Calculated properties

Calculations on N on O's site in Pb5Zr4TiO15 (Cm) (site 2a at 0.4 0 0.42, in the growth that favours it most) with r2SCAN with HSE06 band edges yield a defect formation energy of the +3 charge state for E<sub>F</sub> at the valence band edge of -0.01 eV, a defect formation energy of the +2 charge state for E<sub>F</sub> at the valence band edge of 1.17 eV, a defect formation energy of the 0 charge state for E<sub>F</sub> at the valence band edge of 3.59 eV and a defect formation energy of the -1 charge state for E<sub>F</sub> at the valence band edge of 4.84 eV.
With r2SCAN with the coupling to phonons, we obtain for Zr<sub>4</sub>RhN<sub>2</sub> (No. 139) (spin-orbit: if heavy) a Sommerfeld coefficient γ (r2SCAN, SOC-corrected where applicable) of 18.45 mJ/(mol K²).
Calculations on NaV<sub>2</sub>Br<sub>8</sub> (No. 12) with r2SCAN meta-GGA yield a mean V spin magnetic moment including the spin polarization it induces of 1.5 Bohr magnetons.
With r2SCAN meta-GGA, we obtain for Nb<sub>5</sub>VRu<sub>4</sub> (No. 12) a mean atomic volume of 15.7 Å³ per atom.
With r2SCAN+rVV10, we obtain for SrTiO<sub>3</sub>(110) [Pm-3m] on a ZnSe(110) [F-43m] substrate an ideal work of separation of 1.07 J m⁻², a minimum distance across the interface d<sub>min</sub> of 2.00 Å and an interface dipole of -1.70 eV.
Calculations on C14 ZrFe<sub>2</sub> (No. 194) with r2SCAN meta-GGA yield an unscreened Drude plasma energy of 3.18 eV, an unscreened plasma energy (minimum over polarisation directions) of 2.92 eV, an energy of the lowest-lying plasmon of 9.44 eV, a solar absorptance α<sub>s</sub> (opaque) of 41 %, a daylight transmittance of a 10 nm film of 16 % and a width of the hyperbolic frequency range of 0.00 eV.
With DFT-LDA, we obtain for BaAl<sub>2</sub>Si<sub>2</sub> (No. 139) (remark: doubtful: it includes the strain energy of another functional's geometry) an E<sub>f</sub> of -0.35 eV atom⁻¹.
With r2SCAN meta-GGA, we obtain for CaAu<sub>2</sub>Ga (No. 166) a mean atomic volume of 21.5 Å³ per atom.